Formula, Space group, Method, Result
Ba3U4N9, No. 166, r2SCAN, "unit cell volume (hexagonal axes, Z = 3) 827.0 Å³"
GeB3, No. 74, r2SCAN, unit cell volume 680.3 Å³; number of atoms in the cell 64; volume per atom 10.63 Å³